Calculated properties

Task: estimate the DFT (r2SCAN) result for Ce(AsO4)F (Pnma).
Answer: electronic dielectric constant 4.39, lattice contribution to the static dielectric constant 12.3, RI 2.10, linear birefringence 0.127, electronic zero-frequency reflectivity R(0) 0.125 and electronic polarizability 13.1 Å³ per formula unit

Q: What does r²SCAN+rVV10 with HSE06 band edges give for HfSiO4(101) covered by RbO(011)?
A: The barrier height for holes going from RbO to HfSiO4 is 1.27 eV and the barrier height for electrons going from HfSiO4 to RbO is -2.52 eV.

Q: What does r²SCAN+rVV10 give for Ag2InCl5 (Cm)?
A: The effective electron mass at 6° to the a* axis is 0.42 m_0 and the effective electron mass m*e (⊥ to that direction) is 0.46 m_0.

Task: estimate the DFT (r2SCAN) result for Ti2Pt2GaAl (P-6m2).
Answer: density of states at the Fermi energy 0.41 per eV per atom